First-principles data

formula & symmetry & theory & result \\
\hline
MgLaNiSi2 & I-4m2, #119 & MACE-MPA-0 (machine-learned potential) & volume of the unit cell 185.6 Å³; number of formula units Z 2 \\
MgSc2Ni & P4/mmm & DFT-PBEsol & volume of the unit cell (Z = 1) 76.12 Å³ \\
cubic RbCuF3 & - & DFT-r2SCAN & volume of the unit cell 67.55 Å³; number of formula units Z 1; volume per atom 13.51 Å³ \\
CdBe6S7 & R3m, #160 & DFT-r2SCAN & volume of the unit cell (hexagonal axes) 661.5 Å³; number of formula units Z 3 \\
Cu2ZnSiSeS3 & Cm, #8 & DFT-HSE06 & volume of the unit cell 304.5 Å³; number of atoms in the cell 16 \\
Li2Nb3O3 & Cm, #8 & DFT-r2SCAN & volume of the unit cell (Z = 16) 1418 Å³ \\
RhCoAl2 & Fm-3m, #225 & rSCAN & volume of the unit cell (Z = 4) 196.4 Å³ \\
NbW & P4/mmm, #123 & PET-OMat-S (machine-learned potential) & volume of the unit cell (Z = 1) 35.03 Å³; volume per atom 17.51 Å³ \\
ZnMn3O4 & P-43m & r2SCAN+U & volume of the unit cell (8 atoms) 103.1 Å³; volume per atom 12.89 Å³ \\
rock-salt RbBr & Fm-3m, #225 & DFT-PBEsol & volume of the unit cell (Z = 4) 320.6 Å³ \\
Li5Ti10B24 & P6/mmm & DFT-r2SCAN & volume of the unit cell (78 atoms) 774.5 Å³; volume per atom 9.930 Å³ \\
SrZn2P2 & P-3m1 & DFT-r2SCAN & volume of the unit cell 102.3 Å³; number of formula units Z 1 \\
Na2BaInF8 & P2/m, #10 & DFT-r2SCAN & volume of the unit cell 192.7 Å³; number of atoms in the cell 12; volume per atom 16.06 Å³ \\
Cu2HgSiS2Se2 & P1 & PET-OMat-S (machine-learned potential) & volume of the unit cell 170.7 Å³; number of atoms in the cell 8 \\
LuRu & Pm-3m, #221 & DFT-r2SCAN & volume of the unit cell (Z = 1) 36.35 Å³ \\
YSc2Cu & Cmcm, #63 & r2SCAN+rVV10 & volume of the unit cell (Z = 4) 366.8 Å³; volume per atom 22.93 Å³ \\